Calculated properties

compound  symmetry  functional  result
antiperovskite Ca3SnO  -  HSE12s  unit cell volume (Z = 1) 112.7 Å³
InAlN2  Pmc21  PET-OMat-S (machine-learned potential)  unit cell volume (8 atoms) 104.7 Å³
Fe2Pd2Ni5  C2/m  DFT-PBEsol  unit cell volume 209.4 Å³; number of formula units Z 2
Hf2ZrTe5Se  Cm  rVV10  unit cell volume 551.0 Å³; number of atoms in the cell 18; volume per atom 30.61 Å³
Pd  Fm-3m  DFT (r2SCAN)  unit cell volume 59.85 Å³; number of atoms in the cell 4
Mg2NBr  R-3m  DFT (r2SCAN)  unit cell volume (hexagonal axes, 12 atoms) 182.0 Å³; volume per atom 15.17 Å³
beta-Cu2HgI4  -  SevenNet-0 (machine-learned potential)  unit cell volume (Z = 2) 483.7 Å³
Zn2AlPN4  I-4  HSEsol  unit cell volume 162.9 Å³; number of formula units Z 2
KInB2N2  P31m  DFT (r2SCAN)  unit cell volume 757.8 Å³; number of formula units Z 6; volume per atom 21.05 Å³
CrP2O7  C2  r2SCAN+U  unit cell volume (Z = 2) 217.2 Å³
Ta5Pt  C2/m  r2SCAN+SOC  unit cell volume 209.2 Å³; number of formula units Z 2
SrZn(CO3)2  R-3  DFT (r2SCAN)  unit cell volume (hexagonal axes, Z = 3) 346.5 Å³; volume per atom 11.55 Å³
HfZrN2  P-6m2  SevenNet-l3i5 (machine-learned potential)  unit cell volume (4 atoms) 47.89 Å³
HfSiO4  I-4m2  SevenNet-l3i5 (machine-learned potential)  unit cell volume 138.3 Å³; number of atoms in the cell 12
Li2CrF4  C2/m  r2SCAN+U  unit cell volume 156.4 Å³; number of atoms in the cell 14; volume per atom 11.17 Å³
Sm2NiAs2  P63/mmc  DFT (r2SCAN)  unit cell volume 217.7 Å³; number of atoms in the cell 10; volume per atom 21.77 Å³